First-principles data

compound; space group; system; method; remark; result
rock-salt MgS; Fm-3m; Cu on Mg's site; r2SCAN with HSE06 band edges; -; "ZPL energy for electron capture by the 0 charge state 2.19 eV; reorganization energy for electron capture by the q = 0 defect 0.61 eV; avg. phonon energy (e⁻ capture at q = 0) 33 meV; lower bound on the Huang–Rhys factor S for electron capture in charge state 0 18.7; classical activation energy for non-radiative electron capture by a centre of charge 0 1.02 eV; photoluminescence peak energy for radiative recombination of a conduction-band electron with the defect in charge state 0 1.58 eV"
orthorhombic calcium aluminum tin oxide (Ca₂Al₂Sn₂O₉); Pbcn, No. 60; Al-site vacancy; r2SCAN with HSE06 band edges; further charges may be stable; "zero-phonon line energy E_ZPL for capture of a hole by the defect with charge -2 2.57 eV; Franck-Condon shift dFC for capture of a hole by a center of charge -2 0.75 eV; average vibrational quantum for hole capture by a center of charge -2 59 meV; lower bound on the Huang–Rhys factor S for hole capture in charge state -2 12.7; classical barrier height Eb for nonradiative h⁺ capture at q = -2 1.11 eV; luminescence band maximum for radiative capture of a hole by the defect with charge -2 1.82 eV"
Li2O; Pnma; S on O's site; r2SCAN with HSE06 band edges; further charges may be stable; "ZPL energy for electron capture by the +1 charge state 6.37 eV; reorganization energy for electron capture by the q = +1 defect 1.30 eV; avg. phonon energy (e⁻ capture at q = +1) 67 meV; lower bound on the Huang–Rhys factor S for electron capture in charge state +1 19.4; classical activation energy for non-radiative electron capture by a centre of charge +1 4.93 eV; photoluminescence peak energy for radiative recombination of a conduction-band electron with the defect in charge state +1 5.07 eV"
tetragonal LaZnPO; P4/nmm, No. 129; O antisite on the P site; r2SCAN with HSE06 band edges; -; "zero-phonon line energy E_ZPL for capture of a hole by the defect with charge -1 0.87 eV; Franck-Condon shift dFC for capture of a hole by a center of charge -1 0.41 eV; average vibrational quantum for hole capture by a center of charge -1 27 meV; lower bound on the Huang–Rhys factor S for hole capture in charge state -1 15.1; classical barrier height Eb for nonradiative h⁺ capture at q = -1 0.13 eV; luminescence band maximum for radiative capture of a hole by the defect with charge -1 0.46 eV"
orthorhombic magnesium selenate; Cmcm, No. 63; F substitutional on O, site 8f at 0 0.24 0.04; r2SCAN with HSE06 band edges; -; "zero-phonon line energy E_ZPL for capture of a hole by the defect with charge -1 2.82 eV; Franck-Condon shift dFC for capture of a hole by a center of charge -1 1.33 eV; average vibrational quantum for hole capture by a center of charge -1 48 meV; lower bound on the Huang–Rhys factor S for hole capture in charge state -1 27.7; classical barrier height Eb for nonradiative h⁺ capture at q = -1 0.41 eV; luminescence band maximum for radiative capture of a hole by the defect with charge -1 1.48 eV"
tetragonal thorium nitride iodide; P4/nmm, No. 129; Te substitutional on I; r2SCAN+rVV10 with HSE06 band edges; -; "ZPL energy for electron capture by the 0 charge state 2.62 eV; reorganization energy for electron capture by the q = 0 defect 0.41 eV; avg. phonon energy (e⁻ capture at q = 0) 43 meV; lower bound on the Huang–Rhys factor S for electron capture in charge state 0 9.5; classical activation energy for non-radiative electron capture by a centre of charge 0 3.02 eV; photoluminescence peak energy for radiative recombination of a conduction-band electron with the defect in charge state 0 2.21 eV"
tetragonal aluminum bismuth antimonide (Al₂BiSb); I-42d, No. 122; O substitutional on Bi; r2SCAN+rVV10 with HSE06 band edges; -; "ZPL energy for electron capture by the +1 charge state 0.75 eV; reorganization energy for electron capture by the q = +1 defect 0.29 eV; avg. phonon energy (e⁻ capture at q = +1) 17 meV; lower bound on the Huang–Rhys factor S for electron capture in charge state +1 17.2; classical activation energy for non-radiative electron capture by a centre of charge +1 0.18 eV; photoluminescence peak energy for radiative recombination of a conduction-band electron with the defect in charge state +1 0.45 eV"
Sr2(NO3)(OH)3; P-62m; interstitial Li; r2SCAN with HSE06 band edges; -; "zero-phonon line energy E_ZPL for capture of a hole by the defect with charge 0 2.81 eV; Franck-Condon shift dFC for capture of a hole by a center of charge 0 1.47 eV; luminescence band maximum for radiative capture of a hole by the defect with charge 0 1.34 eV; photoluminescence linewidth at 300 K for recombination of a valence-band hole with the defect in charge state 0 0.99 eV"
rhombohedral BaSb₂B₂O₇; R32, No. 155; Be substitutional on B; r2SCAN with HSE06 band edges; further charges may be stable; "ZPL energy for electron capture by the 0 charge state 2.81 eV; reorganization energy for electron capture by the q = 0 defect 1.00 eV; avg. phonon energy (e⁻ capture at q = 0) 81 meV; lower bound on the Huang–Rhys factor S for electron capture in charge state 0 12.3; classical activation energy for non-radiative electron capture by a centre of charge 0 0.82 eV; photoluminescence peak energy for radiative recombination of a conduction-band electron with the defect in charge state 0 1.81 eV"
monoclinic sodium erbium oxide (NaErO₂); C2/c, No. 15; Er-site vacancy, site 4e at 0 0.31 0.25; r2SCAN with HSE06 band edges; further charges may be stable; "ZPL energy for electron capture by the -2 charge state 3.66 eV; reorganization energy for electron capture by the q = -2 defect 1.29 eV; avg. phonon energy (e⁻ capture at q = -2) 43 meV; lower bound on the Huang–Rhys factor S for electron capture in charge state -2 30.2; classical activation energy for non-radiative electron capture by a centre of charge -2 1.10 eV; photoluminescence peak energy for radiative recombination of a conduction-band electron with the defect in charge state -2 2.37 eV"
Al2GeSe; I-42d; Ho on Al's site; r2SCAN with HSE06 band edges; -; "ZPL energy for electron capture by the +1 charge state 1.44 eV; reorganization energy for electron capture by the q = +1 defect 0.39 eV; avg. phonon energy (e⁻ capture at q = +1) 24 meV; classical activation energy for non-radiative electron capture by a centre of charge +1 0.71 eV; photoluminescence peak energy for radiative recombination of a conduction-band electron with the defect in charge state +1 1.05 eV; free-to-bound emission linewidth at 300 K (electron capture in charge state +1) 0.35 eV"
monoclinic calcium bismuth oxide (CaBi₂O₄); C2/c, No. 15; N substitutional on O, site 8f at 0.22 0.18 0.16; r2SCAN with HSE06 band edges; -; "ZPL energy for electron capture by the 0 charge state 2.09 eV; reorganization energy for electron capture by the q = 0 defect 0.85 eV; avg. phonon energy (e⁻ capture at q = 0) 41 meV; lower bound on the Huang–Rhys factor S for electron capture in charge state 0 20.5; classical activation energy for non-radiative electron capture by a centre of charge 0 0.46 eV; photoluminescence peak energy for radiative recombination of a conduction-band electron with the defect in charge state 0 1.24 eV"
orthorhombic yttrium tantalum oxide (Y₃TaO₇); C222₁, No. 20; F substitutional on O, site 8c at 0.18 0.37 0.54; r2SCAN with HSE06 band edges; -; "zero-phonon line energy E_ZPL for capture of a hole by the defect with charge 0 3.91 eV; Franck-Condon shift dFC for capture of a hole by a center of charge 0 1.24 eV; average vibrational quantum for hole capture by a center of charge 0 57 meV; lower bound on the Huang–Rhys factor S for hole capture in charge state 0 21.7; classical barrier height Eb for nonradiative h⁺ capture at q = 0 1.44 eV; luminescence band maximum for radiative capture of a hole by the defect with charge 0 2.67 eV"
PtF4; Fdd2; Mn on Pt's site; r2SCAN with HSE06 band edges; -; "zero-phonon line energy E_ZPL for capture of a hole by the defect with charge -1 2.86 eV; Franck-Condon shift dFC for capture of a hole by a center of charge -1 0.51 eV; average vibrational quantum for hole capture by a center of charge -1 51 meV; luminescence band maximum for radiative capture of a hole by the defect with charge -1 2.35 eV"
trigonal silver scandium selenide (AgScSe₂); P-3m1, No. 164; Zr substitutional on Sc; r2SCAN with HSE06 band edges; -; "zero-phonon line energy E_ZPL for capture of a hole by the defect with charge 0 1.28 eV; Franck-Condon shift dFC for capture of a hole by a center of charge 0 0.19 eV; average vibrational quantum for hole capture by a center of charge 0 25 meV; lower bound on the Huang–Rhys factor S for hole capture in charge state 0 7.4; classical barrier height Eb for nonradiative h⁺ capture at q = 0 1.62 eV; luminescence band maximum for radiative capture of a hole by the defect with charge 0 1.10 eV"
InGa3N4; P-43m; Ga vacancy; r2SCAN with HSE06 band edges; further charges may be stable; "ZPL energy for electron capture by the +3 charge state 1.38 eV; reorganization energy for electron capture by the q = +3 defect 0.50 eV; photoluminescence peak energy for radiative recombination of a conduction-band electron with the defect in charge state +3 0.88 eV; free-to-bound emission linewidth at 300 K (electron capture in charge state +3) 0.47 eV"
titanite-type CaGe₂O₅; C2/c, No. 15; Eu substitutional on Ca; r2SCAN with HSE06 band edges; -; "zero-phonon line energy E_ZPL for capture of a hole by the defect with charge 0 3.10 eV; Franck-Condon shift dFC for capture of a hole by a center of charge 0 0.68 eV; average vibrational quantum for hole capture by a center of charge 0 58 meV; lower bound on the Huang–Rhys factor S for hole capture in charge state 0 11.6; classical barrier height Eb for nonradiative h⁺ capture at q = 0 2.17 eV; luminescence band maximum for radiative capture of a hole by the defect with charge 0 2.42 eV"
orthorhombic zinc diselenite; Pbcn, No. 60; N substitutional on O, site 4c at 0 0.43 0.25; r2SCAN with HSE06 band edges; -; "ZPL energy for electron capture by the 0 charge state 3.10 eV; reorganization energy for electron capture by the q = 0 defect 0.63 eV; avg. phonon energy (e⁻ capture at q = 0) 64 meV; photoluminescence peak energy for radiative recombination of a conduction-band electron with the defect in charge state 0 2.47 eV"
monoclinic yttrium sesquioxide; -; C substitutional on O, site 2a at 0 0 0; r2SCAN with HSE06 band edges; -; "zero-phonon line energy E_ZPL for capture of a hole by the defect with charge -1 2.92 eV; Franck-Condon shift dFC for capture of a hole by a center of charge -1 0.91 eV; average vibrational quantum for hole capture by a center of charge -1 49 meV; lower bound on the Huang–Rhys factor S for hole capture in charge state -1 18.5; classical barrier height Eb for nonradiative h⁺ capture at q = -1 1.10 eV; luminescence band maximum for radiative capture of a hole by the defect with charge -1 2.01 eV"
tetragonal copper magnesium titanium sulfide (Cu₂MgTiS₄); I-42m, No. 121; Nb substitutional on Ti; r2SCAN with HSE06 band edges; further charges may be stable; "zero-phonon line energy E_ZPL for capture of a hole by the defect with charge 0 1.42 eV; Franck-Condon shift dFC for capture of a hole by a center of charge 0 0.19 eV; average vibrational quantum for hole capture by a center of charge 0 44 meV; lower bound on the Huang–Rhys factor S for hole capture in charge state 0 4.4; classical barrier height Eb for nonradiative h⁺ capture at q = 0 1.95 eV; luminescence band maximum for radiative capture of a hole by the defect with charge 0 1.23 eV"
monoclinic TeSe₅; C2, No. 5; N substitutional on Se, site 4c at 0.11 0.61 0.34; r2SCAN+rVV10 with HSE06 band edges; -; "ZPL energy for electron capture by the 0 charge state 0.93 eV; reorganization energy for electron capture by the q = 0 defect 0.36 eV; avg. phonon energy (e⁻ capture at q = 0) 33 meV; lower bound on the Huang–Rhys factor S for electron capture in charge state 0 11.0; classical activation energy for non-radiative electron capture by a centre of charge 0 0.22 eV; photoluminescence peak energy for radiative recombination of a conduction-band electron with the defect in charge state 0 0.57 eV"
Ca2PtSnO6; P21/c; Er on Ca's site; r2SCAN with HSE06 band edges; further charges may be stable; "zero-phonon line energy E_ZPL for capture of a hole by the defect with charge 0 2.21 eV; Franck-Condon shift dFC for capture of a hole by a center of charge 0 0.81 eV; average vibrational quantum for hole capture by a center of charge 0 61 meV; lower bound on the Huang–Rhys factor S for hole capture in charge state 0 13.3; classical barrier height Eb for nonradiative h⁺ capture at q = 0 0.60 eV; luminescence band maximum for radiative capture of a hole by the defect with charge 0 1.40 eV"
rhombohedral BiAlO₃; R3c, No. 161; Pb substitutional on Bi; r2SCAN with HSE06 band edges; further charges may be stable; "ZPL energy for electron capture by the 0 charge state 2.99 eV; reorganization energy for electron capture by the q = 0 defect 0.87 eV; avg. phonon energy (e⁻ capture at q = 0) 57 meV; lower bound on the Huang–Rhys factor S for electron capture in charge state 0 15.3; classical activation energy for non-radiative electron capture by a centre of charge 0 1.30 eV; photoluminescence peak energy for radiative recombination of a conduction-band electron with the defect in charge state 0 2.12 eV"
monoclinic SrTiSiO₅; C2/c, No. 15; N substitutional on O, site 8f at 0.19 0.43 0.9; r2SCAN with HSE06 band edges; further charges may be stable; "ZPL energy for electron capture by the 0 charge state 2.41 eV; reorganization energy for electron capture by the q = 0 defect 1.41 eV; avg. phonon energy (e⁻ capture at q = 0) 65 meV; lower bound on the Huang–Rhys factor S for electron capture in charge state 0 21.6; classical activation energy for non-radiative electron capture by a centre of charge 0 0.18 eV; photoluminescence peak energy for radiative recombination of a conduction-band electron with the defect in charge state 0 1.00 eV"
TeSeO4; Cc; Sn on Te's site; r2SCAN with HSE06 band edges; further charges may be stable; "zero-phonon line energy E_ZPL for capture of a hole by the defect with charge -2 2.33 eV; Franck-Condon shift dFC for capture of a hole by a center of charge -2 1.23 eV; average vibrational quantum for hole capture by a center of charge -2 44 meV; lower bound on the Huang–Rhys factor S for hole capture in charge state -2 27.7; classical barrier height Eb for nonradiative h⁺ capture at q = -2 0.25 eV; luminescence band maximum for radiative capture of a hole by the defect with charge -2 1.11 eV"
hexagonal Ba₃Te₂O₉; P6₃/mmc, No. 194; interstitial H; r2SCAN with HSE06 band edges; -; "zero-phonon line energy E_ZPL for capture of a hole by the defect with charge -1 2.98 eV; Franck-Condon shift dFC for capture of a hole by a center of charge -1 1.01 eV; average vibrational quantum for hole capture by a center of charge -1 55 meV; lower bound on the Huang–Rhys factor S for hole capture in charge state -1 18.3; classical barrier height Eb for nonradiative h⁺ capture at q = -1 0.96 eV; luminescence band maximum for radiative capture of a hole by the defect with charge -1 1.97 eV"
alpha-As2Te3; C2/m; interstitial H; r2SCAN+rVV10 with HSE06 band edges; -; ZPL energy for electron capture by the 0 charge state 0.53 eV
h-BN; P63/mmc; W on B's site; HSE06; -; "zero-phonon line energy E_ZPL for capture of a hole by the defect with charge 0 3.02 eV; Franck-Condon shift dFC for capture of a hole by a center of charge 0 0.78 eV; average vibrational quantum for hole capture by a center of charge 0 97 meV; lower bound on the Huang–Rhys factor S for hole capture in charge state 0 8.0; classical barrier height Eb for nonradiative h⁺ capture at q = 0 1.62 eV; luminescence band maximum for radiative capture of a hole by the defect with charge 0 2.25 eV"
Mg2TeSe; Cm; Mg vacancy, site 2a at 0.23 0 0.74; r2SCAN+rVV10 with HSE06 band edges; -; "ZPL energy for electron capture by the -1 charge state 1.26 eV; reorganization energy for electron capture by the q = -1 defect 0.39 eV; avg. phonon energy (e⁻ capture at q = -1) 27 meV; lower bound on the Huang–Rhys factor S for electron capture in charge state -1 14.2; classical activation energy for non-radiative electron capture by a centre of charge -1 0.49 eV; photoluminescence peak energy for radiative recombination of a conduction-band electron with the defect in charge state -1 0.87 eV"
3C-SiC; F-43m; Ru on C's site; HSE06; -; "ZPL energy for electron capture by the +1 charge state 1.30 eV; reorganization energy for electron capture by the q = +1 defect 0.83 eV; avg. phonon energy (e⁻ capture at q = +1) 44 meV; classical activation energy for non-radiative electron capture by a centre of charge +1 0.07 eV"
monoclinic RuSbS; P2₁/c, No. 14; O substitutional on S; r2SCAN with HSE06 band edges; further charges may be stable; "zero-phonon line energy E_ZPL for capture of a hole by the defect with charge -1 1.23 eV; Franck-Condon shift dFC for capture of a hole by a center of charge -1 0.27 eV; average vibrational quantum for hole capture by a center of charge -1 27 meV; lower bound on the Huang–Rhys factor S for hole capture in charge state -1 9.8; classical barrier height Eb for nonradiative h⁺ capture at q = -1 0.87 eV; luminescence band maximum for radiative capture of a hole by the defect with charge -1 0.96 eV"
Ca2TiO4; Pnma; Ca vacancy, site 4a at 0 0 0; r2SCAN with HSE06 band edges; further charges may be stable; "ZPL energy for electron capture by the -1 charge state 3.75 eV; reorganization energy for electron capture by the q = -1 defect 0.92 eV; avg. phonon energy (e⁻ capture at q = -1) 67 meV; lower bound on the Huang–Rhys factor S for electron capture in charge state -1 13.6; classical activation energy for non-radiative electron capture by a centre of charge -1 2.20 eV; photoluminescence peak energy for radiative recombination of a conduction-band electron with the defect in charge state -1 2.84 eV"